{"formula": "Nb4PTe4", "sg": "Pbam, No. 55", "xc": "r2SCAN+rVV10", "volume of the unit cell [Å³]": 938.9, "number of formula units Z": 4}
{"formula": "HfAgF6", "sg": "R-3, No. 148", "xc": "PBEsol", "remark": "doubtful: it relaxed to a cell whose proportions differ from the given one's by over 8%", "volume of the conventional unit cell (hexagonal axes) [Å³]": 409.5, "number of formula units Z": 3, "volume per atom [Å³]": 17.06}
{"formula": "GaSe", "sg": "I4/mcm, No. 140", "xc": "r2SCAN", "unit cell volume [Å³]": 380.5, "number of formula units Z": 8}
{"formula": "ordered In0.8Al0.2As", "sg": "Cm, No. 8", "xc": "PBEsol", "conventional cell volume (20 atoms) [Å³]": 541.0}